Simulation summary

amorphous silicon aluminum oxynitride (Si0.88Al0.12O1.637N0.202) | r2SCAN with HSE06's shift (remark: a learned potential made the glass) | calculated band gap energy by the Tauc method: 6.348 eV | real part of the refractive index at 633 nm: 1.547
CaNiSn3 (Cmmm, No. 65) | r2SCAN (remark: metallic, and in good metals electrons carry most of the heat) | bulk-to-shear modulus ratio: 1.91 | vl: 4.23 km s⁻¹ | shear wave velocity: 2.35 km s⁻¹ | Debye-averaged speed of sound: 2.62 km s⁻¹ | Debye temperature θD: 270 K | κL,min: 0.60 W/mK
Cu4Ag4Ge (I4/mmm, No. 139) | PBEsol (remark: doubtful) | N(E) within ~0.2 eV of EF: 0.258 states/eV per atom
Sr2ScIrO6 (C2/m), (001) surface, ending in O over Sr | r2SCAN | workfunction: 4.54 eV